La10Si3Sb3 (P-62m) by r²SCAN => net spin moment (with spin-orbit coupling) 6.35 μB per formula unit
Sc5Sb2As2 (Cmce, orthorhombic) by r²SCAN => net spin moment (with spin-orbit coupling) 2.51 μB per formula unit
Zr2PtGa3 (Fmmm) by r²SCAN => net spin moment (with spin-orbit coupling) 0.15 μB per formula unit
Sc8IrAu2 (C2/m) by r²SCAN => net spin moment (with spin-orbit coupling) 0.96 μB per formula unit